crystal & space group & case & method & remark & result \\
\hline
MnP-type PtSi & - & +2% uniaxial strain along [001], other dimensions held & GGA-PBEsol & without LO-TO splitting & ω_max(Γ) 394 1/cm \\
a-Ge0.35As0.05Se0.6 & - & - & r²SCAN+rVV10 & a learned potential made the glass & harmonic vibrational heat capacity per unit mass at 500 K 0.319 J g⁻¹ K⁻¹; harmonic vibrational heat capacity per unit mass at 600 K 0.321 J g⁻¹ K⁻¹ \\
Sc2InAl2 & Cmmm & - & r²SCAN & - & heat of formation -0.53 eV/atom \\
Li2HgSnS2Te2 & C2, #5 & - & OFR2 & doubtful: it includes the strain energy of another functional's geometry & heat of formation -0.64 eV/atom \\
half-Heusler MnCuSb (110) surface & - & a half layer of MnCuSb termination above MnCuSb & r²SCAN & - & mean of the two principal surface stresses (tension positive) 0.2 N/m \\
PbInBr3 & P2_1/m, #11 & - & r²SCAN + SOC & - & VB spin splitting 0.00 meV; valence-band linear Rashba/Dresselhaus spin-splitting coefficient 0.00 eV Å; spin splitting of the conduction band 0.00 meV; CB spin-splitting coefficient α 0.00 eV Å \\
Pb2CoTeO6 & R-3 & - & r²SCAN+U & - & bulk modulus 138 GPa \\
BaSr2As2 & P-3m1, #164 & As_i center & r²SCAN+rVV10 with HSE06 band edges & - & emission FWHM at 300 K for electron capture in charge state 0 0.30 eV \\